formula	symmetry	functional	isochoric heat capacity (50 K) [J/(mol K)]	isochoric heat capacity (100 K) [J/(mol K)]	isochoric heat capacity (200 K) [J/(mol K)]	isochoric heat capacity (298 K) [J/(mol K)]	isochoric heat capacity (600 K) [J/(mol K)]	isochoric heat capacity (1000 K) [J/(mol K)]
CrSiF6·4H2O	P21/c, No. 14	r2SCAN+U+rVV10	52	118	220	286	372	416
HfNbO4	I41md	r2SCAN	19.8	51.6	96.0	118.2	139.8	145.8